Calculated properties

ScAs2S2 (R-3m); rev-vdW-DF2; volume of the unit cell (hexagonal axes, 15 atoms): 310.7 Å³
beta-brass (CuZn); PET-OMat-S (machine-learned potential); cell volume V (2 atoms): 25.92 Å³
Ba₃Ca₂Si₂N₆ (C2/c, monoclinic); HSE06; conventional cell volume: 889.7 Å³; number of formula units Z: 4
tetragonal PbTiO₃; r2SCAN; unit cell volume (Z = 1): 65.20 Å³
C15 LuRh2 (Fd-3m); LDA; cell volume V (Z = 8): 391.2 Å³
Mg2Cd3SSe4 (Imm2); PET-MAD-S 1.6 (machine-learned potential); cell volume V (20 atoms): 541.1 Å³; volume per atom: 27.06 Å³
Al5P3N2 (R3m); PET-MAD-S 1.6 (machine-learned potential); cell volume V (hexagonal axes): 482.0 Å³; number of formula units Z: 3
UOsIrSi₂ (P4/nmm, tetragonal); r2SCAN; unit cell volume: 167.8 Å³; number of atoms in the cell: 10
VCo₃Si₆ (P4̄c2, tetragonal); r2SCAN; unit cell volume (20 atoms): 246.2 Å³; volume per atom: 12.31 Å³
AlIn3O6 (Imm2); r2SCAN; volume of the conventional unit cell (40 atoms): 508.0 Å³
chalcopyrite AgGaTe₂; PBE; unit cell volume (Z = 4): 503.6 Å³
GeAs₄S₈ (F4̄3m, cubic); r2SCAN+rVV10; cell volume V (Z = 4): 1159 Å³; volume per atom: 22.29 Å³
Cu3Au-type PdCu₃; PBEsol; unit cell volume: 48.87 Å³; number of formula units Z: 1
Cu₃AuMg₆ (Amm2, orthorhombic); SevenNet-l3i5 (machine-learned potential); unit cell volume (20 atoms): 349.4 Å³; volume per atom: 17.47 Å³
Be₂SnGeP₄ (I4̄, tetragonal); r2SCAN+rVV10; unit-cell volume: 297.0 Å³; number of formula units Z: 2
Ga4Al3Sb4As3 (Imm2); PBEsol; unit-cell volume: 733.2 Å³; number of formula units Z: 2
CsSnClI₂ (Pmmm, orthorhombic); PBEsol; cell volume (5 atoms): 203.2 Å³; volume per atom: 40.65 Å³
Hg2ZnTe3 (Imm2); PET-OMAD-S (machine-learned potential); volume of the unit cell (12 atoms): 387.0 Å³
La₄RhPS₂ (P2/m, monoclinic); r2SCAN+rVV10; conventional cell volume: 210.7 Å³; number of formula units Z: 1
FePtPd₂Ni₂ (C2, monoclinic); MACE-MPA-0 (machine-learned potential); cell volume (12 atoms): 164.5 Å³
KLa₂OsO₆ (P2₁/c, monoclinic); r2SCAN; unit-cell volume: 299.8 Å³; number of formula units Z: 2
AgAuCdGeTe₄ (I4̄, tetragonal); GAM; conventional cell volume: 563.6 Å³; number of atoms in the cell: 16
Al₃AsSb₂ (I4̄m2, tetragonal); r2SCAN; unit cell volume (12 atoms): 326.5 Å³
CaGeTe₂ (P4/mmm, tetragonal); r2SCAN+rVV10; cell volume V: 117.5 Å³; number of atoms in the cell: 4; volume per atom: 29.37 Å³
MoNiAl₂ (Fm3̄m, cubic); AM05; volume of the conventional unit cell: 212.9 Å³; number of formula units Z: 4
LaAuSn (F4̄3m, cubic); r2SCAN; unit cell volume: 338.0 Å³; number of atoms in the cell: 12
GaBCH₃F₃ (P3̄m1, trigonal); r2SCAN+D4; volume of the conventional unit cell (18 atoms): 254.9 Å³
B₂SbP (P4̄m2, tetragonal); PBEsol; volume of the conventional unit cell: 57.95 Å³; number of formula units Z: 1
Sr₂Au₇Zn (P4̄m2, tetragonal); r2SCAN; unit cell volume: 222.4 Å³; number of formula units Z: 1
LaCu2As2 (Fmmm); r2SCAN; cell volume: 374.2 Å³; number of formula units Z: 4
FeP₂O₇ (C2, monoclinic); r2SCAN+U; unit cell volume (20 atoms): 232.8 Å³; volume per atom: 11.64 Å³
Bi₂Sb₂Se₃Te₃ (Cm, monoclinic); PBE+D3(BJ); volume of the conventional unit cell: 595.3 Å³; number of formula units Z: 2